Calculated properties

At the DFT-r2SCAN level, TbDy(PO4)2 [I-4m2] (remark: 4f levels left out) shows an energy above the ground-state hull of 0.0 meV atom⁻¹ and a ρ_calc of 5.90 g/cc.